{"compound": "hexagonal Hf(0001)/cubic TaC(100) stack", "method": "r2SCAN+rVV10", "separation work [J m⁻²]": 3.68, "closest atomic contact across the interface [Å]": 2.25, "work function difference (film minus the substrate) [eV]": 0.999}
{"compound": "AgMg2AlS4", "space_group": "I-42m", "method": "DFT-r2SCAN", "relative change in cell parameter a (%) for a relative volume change of 1%": 0.30, "per cent change in c-axis length for a unit-cell volume change of 1 per cent": 0.40}
{"compound": "monoclinic ordered Mg0.5Cd0.5Se", "space_group": "Cm", "method": "DFT-r2SCAN", "NLO coefficient d_powder [pm/V]": 10.7, "largest nonlinear optical coefficient d with fundamental and second harmonic polarised in the same direction [pm/V]": 15.0, "Miller's rule coefficient Δ [pm/V]": 0.148}
{"compound": "monoclinic BiO4Sc", "space_group": "P2/c", "method": "r2SCAN+rVV10", "mass density [g/cm³]": 7.04, "energy above the convex hull of competing phases [meV atom⁻¹]": 18, "atomisation energy per atom [eV per atom]": 5.23}
{"compound": "orthorhombic Co3B (tricobalt boride)", "space_group": "Pnma", "method": "DFT-r2SCAN", "CIELAB lightness": 82, "CIELAB red-green coordinate a*": 2, "CIELAB yellow-blue coordinate b*": 2, "C* (CIELAB color)": 3}
{"compound": "cubic AlCu", "space_group": "P213", "method": "DFT-r2SCAN", "Drude plasma energy ħΩ_p [eV]": 4.54, "vF,rms [×10⁵ m/s]": 6.86, "product of electrical resistivity ρ and carrier mean free path λ [×10⁻¹⁶ Ω m²]": 17.9}
{"compound": "tetragonal CoLa2MgSn", "space_group": "P4/mmm", "method": "DFT-r2SCAN", "bulk elastic modulus [GPa]": 56}
{"compound": "orthorhombic SeTe2Zr3", "space_group": "Cmcm", "method": "BEEF-vdW", "average volume per atom [Å³ per atom]": 23.0}
{"compound": "amorphous Ta0.6Hf0.4O2.3 on Ge7Sn", "method": "dielectric-dependent PBE0", "remark": "a learned potential made the glass; this method failed its lab check", "computed Eg,ins [eV]": 5.631}
{"compound": "orthorhombic AgAuLa2", "space_group": "Amm2", "method": "DFT-r2SCAN", "electrical resistivity at 300 K [μΩ-cm]": 36.3}
{"compound": "tetragonal AgAu2GaSr", "space_group": "I-4m2", "method": "DFT-r2SCAN", "C11 [GPa]": 81.8, "C12 [GPa]": 61.0, "C13 [GPa]": 69.8, "C33 [GPa]": 110, "C44 [GPa]": 7.0, "C66 [GPa]": 15.8}
{"compound": "monoclinic Bi4O5S", "space_group": "Cc", "method": "r2SCAN+rVV10", "mass density [g/cm³]": 9.11, "energy above the convex hull of competing phases [meV atom⁻¹]": 20, "atomisation energy per atom [eV per atom]": 3.96}
{"compound": "Cu/AlAs(110) Schottky junction", "method": "r2SCAN with HSE06 band edges", "remark": "this method failed a lab check: a barrier's change between two contacts on one III–V crystal; this method failed a lab check: a barrier's change between two nitrides or other such compounds on Si or Ge", "electron Schottky barrier [eV]": 0.78, "hole Schottky barrier [eV]": 1.21}
{"compound": "Fm-3m Ag(100) on Cmcm Sr3Sn2O7(100)", "method": "r2SCAN+rVV10 with HSE06 band edges", "remark": "this method failed a lab check: a barrier's change between two metals on one substrate", "electron Schottky barrier [eV]": 1.10, "hole Schottky barrier [eV]": 3.03}
{"compound": "orthorhombic BaCoSb2", "space_group": "Cmcm", "method": "r2SCAN+rVV10", "5d-projected local density of states at the Fermi level per eV per barium atom": 0.23, "3d-projected local density of states at the Fermi level per eV per cobalt atom": 0.93, "5s-projected local density of states at the Fermi level per eV per antimony atom": 0.029, "5p-projected local density of states at the Fermi level per eV per antimony atom": 0.30}
{"compound": "MgCdSc3Ag", "space_group": "I4/mmm", "method": "r2SCAN+SOC", "density of states within about 0.4 eV of the Fermi energy [states/eV per atom]": 0.872}